Computed values

At the r2SCAN level, Cd3SeO6 (R3, no. 146) shows a volume of the unit cell (hexagonal axes, 30 atoms) of 359.4 Å³.
At the LDA level, MgPt2Zn (P4/mmm) shows a volume of the unit cell of 56.35 Å³ and a number of atoms in the cell of 4.
According to LDA, Ca2Sn2AsP (P4mm) has a volume of the unit cell (6 atoms) of 149.2 Å³ and a volume per atom of 24.86 Å³.
According to PBE, HgCdTe2 (P-4m2, no. 115) has a volume of the unit cell of 146.4 Å³ and a number of formula units Z of 1.
According to r2SCAN, YRhP (P-62m) has a volume of the unit cell of 153.9 Å³, a number of formula units Z of 3 and a volume per atom of 17.10 Å³.
According to LDA, ZrO2 (P42/nmc) has a volume of the unit cell of 64.78 Å³, a number of atoms in the cell of 6 and a volume per atom of 10.80 Å³.
At the r2SCAN level, silver(I) bromide (F-43m, no. 216) shows a volume of the unit cell of 243.7 Å³ and a number of atoms in the cell of 8.
At the r2SCAN level, Cu6SeS2 (Fd-3m, no. 227) shows a volume of the unit cell of 1100 Å³ and a number of atoms in the cell of 72.
At the r2SCAN level, Ta2TiNb3W8Cr2 (Pm) shows a volume of the unit cell (16 atoms) of 255.2 Å³ and a volume per atom of 15.95 Å³.
According to PBE, Al4PSb2As (Pmm2, no. 25) has a volume of the unit cell of 208.6 Å³, a number of atoms in the cell of 8 and a volume per atom of 26.08 Å³.
According to LDA, NbMo (Pm-3m, no. 221) has a volume of the unit cell of 31.80 Å³ and a number of formula units Z of 1.
At the r2SCAN+U level, RbNp3O9 (P1, no. 1) shows a volume of the unit cell of 231.5 Å³ and a number of atoms in the cell of 13.
According to r2SCAN, Ti3TaC4 (C2/m) has a volume of the unit cell of 166.4 Å³ and a number of atoms in the cell of 16.
According to r2SCAN+rVV10, Cs4PaO5 (I4, no. 79) has a volume of the unit cell (20 atoms) of 476.8 Å³ and a volume per atom of 23.84 Å³.
At the PET-OMAD-S (machine-learned potential) level, AuSb (Cmcm) (remark: doubtful: it relaxed to a cell whose proportions differ from the given one's by over 8%) shows a volume of the unit cell (Z = 4) of 182.1 Å³.
At the optB88-vdW level, NaHTe (P21/m, no. 11) shows a volume of the unit cell (6 atoms) of 142.6 Å³ and a volume per atom of 23.76 Å³.
At the SG4 level, cubic SrSnO3 (Pm-3m) shows a volume of the unit cell (5 atoms) of 67.17 Å³.
According to r2SCAN, TaNb2Cr2Mo (Cmmm, no. 65) has a volume of the unit cell of 185.1 Å³ and a number of formula units Z of 2.
According to r2SCAN, Sc2Pd5Zn (Pbam, no. 55) has a volume of the unit cell of 248.3 Å³ and a number of atoms in the cell of 16.
At the r2SCAN+rVV10 level, GaHfSbO6 (Pnc2, no. 30) shows a volume of the unit cell of 399.2 Å³ and a number of formula units Z of 4.
According to r2SCAN, BaBeUS4 (P21/m, no. 11) has a volume of the unit cell of 321.6 Å³, a number of formula units Z of 2 and a volume per atom of 22.97 Å³.
At the rigid-ion Morse (force field) level, zinc silicate-III (Pnma, no. 62) shows a volume of the unit cell (Z = 4) of 339.8 Å³ and a volume per atom of 12.14 Å³.
At the r2SCAN level, LiAlC (P63mc, no. 186) shows a volume of the unit cell (Z = 2) of 58.86 Å³.
At the PBEsol+D3 level, CsClF (I4/mmm, no. 139) shows a volume of the unit cell (Z = 4) of 330.8 Å³ and a volume per atom of 27.57 Å³.